compound & space group & theory & result \\
\hline
KMgMnSb$_{2}$ & I-4m2 & DFT (r2SCAN) & volume of the unit cell (Z = 2) 291.9 Å³; volume per atom 29.19 Å³ \\
LaY$_{3}$Si$_{4}$ & Cm & hybrid DFT (HSE06) & volume of the unit cell (32 atoms) 724.3 Å³ \\
TaNbVN$_{3}$ & P3m1 & hybrid DFT (HSE06) & volume of the unit cell 59.60 Å³; number of formula units Z 1 \\
Ca2SeTe & P-6m2 & DFT (PBEsol) & volume of the unit cell 139.6 Å³; number of formula units Z 1; volume per atom 34.89 Å³ \\
NaInS$_{2}$ & R-3m & PET-MAD-S 1.6 (machine-learned potential) & volume of the unit cell (hexagonal axes) 252.7 Å³; number of formula units Z 3 \\
C$_{6}$H$_{5}$IN$_{2}$ & P-1 & rVV10 & volume of the unit cell (28 atoms) 367.9 Å³ \\
InSn & C2/m & DFT (PBEsol) & volume of the unit cell (4 atoms) 103.4 Å³ \\
Be & P63/mmc & DFT (PBE) & volume of the unit cell (2 atoms) 15.74 Å³ \\
BeSnSSe & P3m1 & WC & volume of the unit cell 94.40 Å³; number of formula units Z 1 \\
ScInN2 & Pmma & DFT (LDA) & volume of the unit cell (8 atoms) 109.5 Å³ \\
V$_{2}$Nb$_{3}$MoC$_{4}$ & P3m1 & DFT (PBEsol) & volume of the unit cell (Z = 1) 119.5 Å³ \\
SrTaO$_{3}$ & I4/mcm & DFT (PBEsol) & volume of the unit cell 259.6 Å³; number of formula units Z 4; volume per atom 12.98 Å³ \\